DFT results

* NaCaYF₆ (space group No. 143): PET-MAD-S 1.6 (machine-learned potential) cell volume V (Z = 1) 108.9 Å³
* Ta₅Ge₃B (space group No. 193): r2SCAN meta-GGA cell volume V (Z = 2) 272.5 Å³